Simulation summary

We ran r²SCAN on a neutral In vacancy defect (Vac_In) in LaCuIn (P-62m) (In-rich) and found that its unrelaxed E_form is 2.33 eV.